1. InGaAl8N10 in P4/m: MS0 unit cell volume 176.8 Å³, number of formula units Z 1
2. YInAl2N4 in P2/m: PBEsol volume of the conventional unit cell (8 atoms) 86.60 Å³, volume per atom 10.83 Å³
3. Ba3Ir2O9 in R-3c: r²SCAN unit cell volume (hexagonal axes, Z = 6) 1225 Å³
4. PbIn2Se4 in Cccm: r2SCAN+rVV10 unit cell volume 796.0 Å³, number of formula units Z 4
5. YRuGa in P-62m: r²SCAN unit cell volume 166.2 Å³, number of formula units Z 3
6. Ce3Te4 in I-43d: r²SCAN unit cell volume 908.3 Å³, number of atoms in the cell 28
7. ordered BiAsSe1.5Te1.5 in Pm: PET-OMAD-S+D3(BJ) (machine-learned potential) conventional cell volume (10 atoms) 260.9 Å³, volume per atom 26.09 Å³
8. ordered Hf0.5Ti0.5O2 in P21/c: PBEsol+U unit-cell volume (12 atoms) 137.1 Å³
9. In2Ga3BN6 in Pmm2: HSE06 volume of the conventional unit cell 138.2 Å³, number of atoms in the cell 12
10. LiScO2 in P4/nmm: r²SCAN cell volume V (Z = 2) 83.04 Å³, volume per atom 10.38 Å³
11. K2Pt3S4 in Fmmm: r²SCAN cell volume (Z = 4) 863.3 Å³, volume per atom 23.98 Å³
12. Pd5PtBi4 in Pmm2: r²SCAN unit cell volume (10 atoms) 204.0 Å³, volume per atom 20.40 Å³
13. SrPd2SnAs in P4/nmm: r²SCAN unit cell volume (10 atoms) 219.1 Å³, volume per atom 21.91 Å³
14. LiN in Pmmm: r²SCAN conventional cell volume (Z = 2) 44.28 Å³
15. Ga4Al2As3NP2 in C2: PBE unit cell volume 482.5 Å³, number of formula units Z 2
16. SnGe3C2 in P3m1: OFR2 cell volume 101.5 Å³, number of formula units Z 1
17. BiRuO5 in P-1: r2SCAN+rVV10 unit cell volume 372.1 Å³, number of formula units Z 4
18. NaLa2PaN4 in Fmm2: r²SCAN volume of the conventional unit cell (32 atoms) 544.6 Å³
19. Pb2O3 (lead sesquioxide) in Pnma: r²SCAN unit cell volume 300.0 Å³, number of atoms in the cell 20
20. CaZn3 in Pm-3m: HSE06 volume of the unit cell (4 atoms) 82.77 Å³
21. AgCuBr6 in P312: LDA unit-cell volume 189.6 Å³, number of formula units Z 1, volume per atom 23.70 Å³
22. Ga2SiN3 in Pmc21: r²SCAN volume of the conventional unit cell (Z = 4) 276.0 Å³
23. LiNbO3-type TiFeO3: PBE unit-cell volume (hexagonal axes, 30 atoms) 315.0 Å³
24. Hf2Mo in Cmcm: HSE06 unit cell volume 239.6 Å³, number of formula units Z 4, volume per atom 19.97 Å³